r²SCAN gives PtAuGa4 (P4/mmm, tetragonal) an average volume per atom of 18.1 Å³/atom.
HSE predicts that BiGaTeO6 (P-31c, trigonal) has an average volume per atom of 12.8 Å³/atom.
r2SCAN+rVV10 gives AgIn5Te8 (P-42m, tetragonal) an average volume per atom of 35.0 Å³/atom.
r²SCAN gives Ca2NiGa3 (Cm, monoclinic) an average volume per atom of 19.8 Å³/atom.